Formula & Symmetry & Case & Theory & Remark & Result \\
\hline
calcium polonide (CaPo) & Fm$\bar{3}$m, No. 225 & p-type conduction & HSE06+SOC & - & Seebeck coefficient α for a doping density of 1e+18/cm³ at 600 K 489 μV/K; Seebeck coefficient α for a doping density of 1e+19/cm³ at 600 K 294 μV/K; Seebeck coefficient α for a doping density of 1e+20/cm³ at 600 K 122 μV/K \\
FeO$_6$PbPt & P$\bar{3}$, No. 147 & - & r²SCAN & - & magnetic moment per atom 0.00 μB/atom \\
F$_6$LiRe & R$\bar{3}$, No. 148 & - & r²SCAN & - & nearest-neighbour bond length d(Re–F) 1.89 angstrom; nearest-neighbour bond length d(Li–F) 2.01 angstrom \\
AgAuZr$_6$ & I4/mmm, No. 139 & - & GGA-PBEsol & - & bulk modulus K 115 GPa \\
AgCr$_4$MnS$_8$ & F$\bar{4}$3m, No. 216 & - & r²SCAN & - & upper limit of the phonon spectrum 385 1/cm; arithmetic mean of the phonon frequencies 230 1/cm; Debye temp. (from avg. phonon frequency) 440 K; max. phononic bandgap width 8 1/cm; zero-point energy 42.7 meV per atom; specific heat c$_v$ at 298 K 0.497 J g⁻¹ K⁻¹ \\
Au$_3$CuIr$_4$Ni$_2$Pt$_6$ & P1, No. 1 & at 6 GPa & r²SCAN & - & lattice parameter a 4.705 angstrom; b-axis lattice constant 5.453 angstrom; lattice parameter c 9.854 angstrom; D$_{calc}$ 19.63 g cm⁻³; average nearest-neighbour interatomic distance 2.624 angstrom; smallest first-neighbour distance of platinum 2.607 angstrom \\
SrZn$_5$ & P6/mmm, No. 191 & (30$\bar{3}$1) facet & r²SCAN & - & surface energy per unit area 0.94 J m-2 \\
Ba2PtSn6 & P-3m1 & - & r²SCAN & - & nearest-neighbour bond length d(Pt–Sn) 2.74 angstrom; nearest-neighbour bond length d(Ba–Sn) 3.61 angstrom \\
OsTl$_2$ & I4/mmm, No. 139 & - & r²SCAN & - & D$_{calc}$ 15.10 g cm⁻³; average nearest-neighbour interatomic distance 2.889 angstrom; lattice parameter a 3.181 angstrom; mean bond length between the Tl site and its 14 nearest neighbours 3.360 angstrom \\
Ru$_4$ScZr$_3$ & R$\bar{3}$m, No. 166 & - & r²SCAN & - & unscreened free-electron (Drude) plasma energy 5.15 eV; lowest-energy plasmon 11.56 eV; total solar absorptance of an opaque surface 46 %; luminous transmittance T$_{lum}$ for a 10 nm thin film 23 %; spectral extent of optical hyperbolicity 0.00 eV; mean imaginary part of the interband dielectric function from 800 to 2500 nm 18 \\
In$_2$P$_4$SnZn & I$\bar{4}$2m, No. 121 & electrons in the conduction band & HSE06+SOC & - & Seebeck coefficient α for a doping density of 1e+18/cm³ at 600 K -301 μV/K; Seebeck coefficient α for a doping density of 1e+19/cm³ at 600 K -138 μV/K; Seebeck coefficient α for a doping density of 1e+20/cm³ at 600 K -93 μV/K \\
Al$_3$Au$_6$Y$_2$ & R$\bar{3}$c, No. 167 & - & r²SCAN & - & L* (CIELAB colour) 77; color coordinate a* 5; yellowness (b*) 5; C*$_{ab}$ 8 \\
BO$_3$Sb & Cc, No. 9 & - & r²SCAN+rVV10 and r²SCAN & signs depend on the cell's orientation & piezo coefficient d11 3.3 pC/N; piezo coefficient d12 1.5 pC/N; piezo coefficient d13 0.3 pC/N; piezo coefficient d15 -13.5 pC/N; piezo coefficient d24 -24.6 pC/N; piezo coefficient d26 14.6 pC/N \\
SiGe3C & Imm2 & - & GGA-PBEsol & - & average DOS within approximately ±0.4 eV of the Fermi level 0.069 states/eV per atom \\
Ba4SbPO & I4mm & electrons & r²SCAN+SOC & The undoped crystal's own electrons and holes change the coefficient by 10 μV/K or more up to 10¹⁸ per cm³ at 900 K, and the second set's often at heavier doping and lower temperature too. Those values hang on the gap, and on giving electrons and holes the same relaxation time. r2SCAN usually makes a gap too narrow. HSE06 gives these bands a gap of 1.07 eV & (PF/τ)_max (300 K) 2.7 ×10¹⁰ W/(m K² s) \\
Mg$_2$S$_3$Te$_2$Zn$_3$ & R3m, No. 160 & +2% uniaxial strain parallel to [1$\bar{1}$00] & r²SCAN+rVV10 & - & E(ε) − E(0) 2.063 meV per atom; uniaxial stress σ (positive in tension) 1.379 GPa \\
MnRuSc & Imma, No. 74 & - & r²SCAN & - & magnetic moment per atom 0.00 μB/atom \\
PrHo$_3$S$_6$ & P2$_1$/m, #11 & - & r²SCAN shifted to the HSE06 gap & 4f levels left out & calculated excess of the optical onset over the energy gap 0.67 eV; direct absorption edge (α = 10 μm⁻¹) 3.83 eV; direct absorption coefficient at 589 nm 0.050 per μm; ideal solar cell efficiency for a 0.5 μm thick absorber with direct absorption only 10.2 % \\
Ir$_2$MgMo & P4/mmm, No. 123 & - & PBEsol+DMFT & - & largest persistent d-electron local moment in the paramagnet 0.097 Bohr magnetons; largest instantaneous d-electron local moment 1.750 Bohr magnetons; mass enhancement factor 1.044 \\
hafnium trisulfide (HfS$_3$) & P2$_1$/m, No. 11 & - & TASK & - & hole effective mass (harmonic mean over directions) 0.952 m_e \\
OSeY & Cmce, No. 64 & - & GGA-PBEsol & - & E$_f$ -2.61 eV atom⁻¹ \\
O$_3$TiV & P1, No. 1 & - & r²SCAN+U & - & E$_f$ -2.88 eV atom⁻¹ \\
Cl$_2$NbSe$_2$ & P$\bar{1}$, No. 2 & substitutional oxygen on the chlorine site (O$_\text{Cl}$), 2i site at (0.16, 0.99, 0.78) & r²SCAN+rVV10 with HSE06 band edges & - & number of unpaired electrons in the 0 charge state 1; number of unpaired electrons in the -1 charge state 0.00 \\
Bi$_2$Ca$_4$O$_9$ & P$\bar{3}$c1, No. 165 & electrons in the conduction band & r²SCAN+SOC & - & Seebeck coefficient α for a doping density of 1e+18/cm³ at 300 K -407 μV/K; Seebeck coefficient α for a doping density of 1e+19/cm³ at 300 K -218 μV/K; Seebeck coefficient α for a doping density of 1e+20/cm³ at 300 K -75 μV/K \\